compound	symmetry	functional	result
Cs₂GaBSe₄	C2, no. 5	r2SCAN+rVV10	average Bader charge of Cs 0.81 e; average Bader charge of Ga 1.05 e; average Bader charge of B 0.79 e; average Bader charge of Se -0.87 e
Y₅Ir₂O₁₂	C2/m, no. 12	r²SCAN	average Bader charge of Y 2.25 e; average Bader charge of Ir 1.90 e; average Bader charge of O -1.25 e